Calculated properties

r2SCAN+rVV10 run on Br4PuSr (#166) finished: magnetic moment = 1.0 μB per atom
r2SCAN+rVV10 run on F5OOs (#33) finished: energy above hull = 0.0 meV/atom, cohesive energy = 4.05 eV/atom, density = 5.49 g/cm³, formation energy with spin-orbit coupling = -1.779 eV/atom